Computed values

r²SCAN+U predicts that AlMoO4 (space group Cmmm) (remark: without LO-TO splitting) has a highest zone-center phonon of 851 cm⁻¹.